DFT results

ordered In0.75Ga0.25N (space group Cm), Sn substitutional on In (Sn_In), site 2a at 0.49 0 0.49 | r2SCAN with HSE06 band edges (remark: further charges may be stable; Its formation energy is below zero at every Fermi level, so either the crystal takes up this defect in bulk, or a competing phase that would limit it isn't listed) | E(+1/0) - E_VBM: 1.00 eV | donor ionization energy (+1/0): 0.01 eV
K2MgH4 (space group I4/mmm) | r2SCAN shifted to the HSE06 gap | direct-transition absorption onset at α = 1 × 10⁴ cm⁻¹: 4.93 eV | computed absorption edge offset above E_g: 0.42 eV | direct-transition absorption onset at α = 10 × 10⁴ cm⁻¹: 5.27 eV | α_dir(589 nm): 0.00 per μm | ideal PCE at 0.5 μm absorber thickness (direct transitions only): 0.0 %
AgMg2InS4 (space group I-42m), In antisite on the Mg site (In_Mg) | r2SCAN with HSE06 band edges (remark: further charges may be stable) | N_unpaired (q = +1): 0.00 | N_unpaired (q = 0): 1
BeTe (space group P-3m1) | r2SCAN+rVV10 | energy above hull (E_hull): 108 meV/atom | cohesive energy (E_coh): 3.55 eV atom⁻¹ | mass density: 4.81 g/cc | formation enthalpy with spin-orbit coupling: -0.342 eV atom⁻¹ [experiment: BeTe (F-43m): cohesive energy = 661 kJ/mol (heats of formation), density = 5.09 g/cm³]
BaRh5Sb3 (space group Cmcm) | DFT (r2SCAN) | real part of the dielectric function at 633 nm: -3.9 | imaginary part of the dielectric constant at a wavelength of 633 nm: 21
Zr4WCr (space group P4/mmm), on the lattice of Ta4WCr | SCAN+rVV10 (remark: doubtful) | net spin moment: 0.2 μ_B/atom
SrRh4As2 (space group P4_2/mnm) | DFT (r2SCAN) | interband imaginary permittivity ε″ at 3 eV: 10 | interband imaginary permittivity ε″ at 5 eV: 5.9
BaCu3O4 (space group Cmmm) | r2SCAN shifted to the HSE06 gap | refractive index at 589 nm for light polarized along a: 2.69 | refractive index n along [010] at λ = 589 nm: 2.57 | n_c(589 nm): 1.82